{"formula": "AuClTe2", "sg": "No. 63", "xc": "HSE06+SOC", "S_undoped(600 K) [μV/K]": 8, "S_undoped(900 K) [μV/K]": 2}
{"formula": "MnNbPd2", "sg": "No. 123", "xc": "r2SCAN meta-GGA", "reflectance (λ = 450 nm) [%]": 64, "reflectance (λ = 550 nm) [%]": 62, "reflectance (λ = 633 nm) [%]": 58, "reflectance (λ = 650 nm) [%]": 57}
{"formula": "Al4Ba3Pt4", "sg": "No. 63", "xc": "r2SCAN meta-GGA", "u_rms(Ba) along a at 298 K [Å]": 0.127, "rms vibrational amplitude of Ba in the b direction at 298 K [Å]": 0.162, "Ba c-axis RMS displacement at 298 K [Å]": 0.143, "u_rms(Pt) along a at 298 K [Å]": 0.112, "rms vibrational amplitude of Pt in the b direction at 298 K [Å]": 0.119, "Pt c-axis RMS displacement at 298 K [Å]": 0.119}
{"formula": "RhH2F6", "sg": "C2/c", "xc": "r²SCAN+rVV10", "rhodium 4d occupation number per atom": 6.7, "mean energy of the filled rhodium 4d states measured from the valence band edge [eV]": -3.19, "hydrogen 1s occupation number per atom": 0.2, "mean energy of the filled hydrogen 1s states measured from the valence band edge [eV]": -6.31, "fluorine 2p occupation number per atom": 5.5, "mean energy of the filled fluorine 2p states measured from the valence band edge [eV]": -3.58}
{"formula": "As2OSr4", "sg": "No. 139", "case": "conduction electrons", "xc": "r²SCAN+SOC", "(PF/τ)_max (300 K) [×10¹⁰ W/(m K² s)]": 2.7, "(PF/τ)_max (600 K) [×10¹⁰ W/(m K² s)]": 7.2, "(PF/τ)_max (900 K) [×10¹⁰ W/(m K² s)]": 13}
{"formula": "RuScSi2", "sg": "No. 62", "xc": "r2SCAN meta-GGA", "zz component of the Sc electric-field-gradient tensor in its principal axis system [×10²¹ V/m²]": -2.87, "asymmetry parameter η of the Sc EFG tensor": 0.68, "modulus of the scandium nuclear quadrupole coupling e²Qq/h [MHz]": 15.3, "maximum scandium nuclear quadrupole resonance (NQR) frequency [MHz]": 3.11, "zz component of the Ru electric-field-gradient tensor in its principal axis system [×10²¹ V/m²]": -4.03, "asymmetry parameter η of the Ru EFG tensor": 0.10}
{"formula": "aluminum antimonide/InAsSb (Sb content 6.25%) heterojunction, (001) orientation, at the in-plane lattice constant of AlSb", "xc": "HSE06+SOC", "band offset CBM(InAs0.9375Sb0.0625) − CBM(AlSb) [eV]": -1.469, "band offset VBM(AlSb) − VBM(InAs0.9375Sb0.0625) [eV]": 0.062, "calculated band gap of AlSb [eV]": 1.543, "calculated band gap of InAs0.9375Sb0.0625 [eV]": 0.137}
{"formula": "FeAsP", "sg": "Pmn21", "case": "at 300 K", "xc": "r2SCAN meta-GGA", "phonon thermal conductivity in the a direction inside one 100 nm grain [W/mK]": 30, "κL ∥ b (within one 100 nm grain) [W/mK]": 18, "κL ∥ c (within one 100 nm grain) [W/mK]": 23}
{"formula": "PdTe4Y5", "sg": "No. 87", "xc": "r²SCAN+rVV10", "Fermi-level DOS including spin-orbit effects [per eV per atom]": 0.62}
{"formula": "Na2CaPbF8", "sg": "Pmmm", "xc": "r2SCAN meta-GGA", "modulus of the calcium nuclear quadrupole coupling e²Qq/h [MHz]": 3.55, "maximum calcium nuclear quadrupole resonance (NQR) frequency [MHz]": 0.730, "zz component of the Pb electric-field-gradient tensor in its principal axis system [×10²¹ V/m²]": 17.9, "asymmetry parameter η of the Pb EFG tensor": 0.87}
{"formula": "ScGaO3", "sg": "R3c", "xc": "HSE06 hybrid DFT", "calculated direct band gap [eV]": 5.75}
{"formula": "cadmium(II) sulfide", "sg": "No. 186", "case": "conduction electrons", "xc": "r²SCAN+SOC", "S at carrier concentration 1e+18 cm⁻³ and T = 300 K [μV/K]": -259, "S at carrier concentration 1e+19 cm⁻³ and T = 300 K [μV/K]": -96}
{"formula": "trigonal magnesium bromide (0001) on monoclinic indium germanate (010)", "xc": "r²SCAN+rVV10 with HSE06 band edges", "band offset VBM(MgBr2) − VBM(In2Ge2O7) [eV]": -0.181, "band offset CBM(MgBr2) − CBM(In2Ge2O7) [eV]": 1.40}
{"formula": "Ca2N2Sr(3 1 0)", "sg": "No. 60", "xc": "r²SCAN+U", "specific surface energy [J m-2]": 0.89}
{"formula": "F14V3", "sg": "No. 87", "xc": "HSE06 hybrid DFT", "calculated electronic band gap [eV]": 3.58}
{"formula": "Ga2Cr4O9", "sg": "P-3c1", "xc": "r²SCAN+U", "E above hull [meV/atom]": 17, "crystal density [g/cc]": 5.60}
{"formula": "Cs2MgSi", "sg": "Cmcm", "xc": "HSE06 hybrid DFT", "calculated electronic band gap [eV]": 0.76}
{"formula": "Fe2Co3Si", "sg": "Cmmm", "xc": "r2SCAN meta-GGA", "local magnetic moment on Fe [Bohr magnetons]": 3.11}
{"formula": "WMoO6", "sg": "R3m", "case": "at 8 GPa", "xc": "HSE06 hybrid DFT", "lattice constant a [Å]": 5.303, "c-axis lattice parameter [Å]": 13.11, "crystal density [g/cc]": 5.863, "nearest-neighbor distance averaged over all atoms [Å]": 1.754, "smallest first-neighbour distance of tungsten [Å]": 1.762, "distance from W to its farthest first-shell neighbor [Å]": 1.762}
{"formula": "trinickel phosphide(1 0 0)", "sg": "No. 63", "case": "top layer Ni3P, then Ni3P", "xc": "r2SCAN meta-GGA", "specific surface energy [J m-2]": 2.09}
{"formula": "Ir3Mn2Mo", "sg": "No. 12", "xc": "DFT (PBEsol)", "remark": "not the ground state; without LO-TO splitting", "highest phonon wavenumber at q = 0 (without LO–TO splitting) [cm^-1]": 257}
{"formula": "Ca2O6TaW", "sg": "No. 14", "xc": "r²SCAN+U", "C11 [GPa]": 265, "C12 [GPa]": 164, "C13 [GPa]": 91.9, "C22 [GPa]": 303, "C23 [GPa]": 93.1, "C33 [GPa]": 333}
{"formula": "a-Zr16.67Si16.67O66.67", "case": "C at the Si position (C_Si), mean value for the sites sampled", "xc": "HSE06 hybrid DFT", "remark": "this method missed its lab check; a learned potential made the glass", "E_vert(-2→-1) referenced to the valence band maximum [eV]": 0.88, "vertical transition level (-2 → -1), depth below the conduction band minimum [eV]": 4.69}
{"formula": "Cu3NbTeSe3", "sg": "R3m", "xc": "r2SCAN meta-GGA", "remark": "signs depend on the cell's orientation", "linear electrooptic coefficient r33 (electronic only) [pm/V]": -1.48, "linear electrooptic coefficient r13 (electronic only) [pm/V]": 1.00, "linear electrooptic coefficient r51 (electronic only) [pm/V]": 0.97, "linear electrooptic coefficient r22 (electronic only) [pm/V]": 0.40}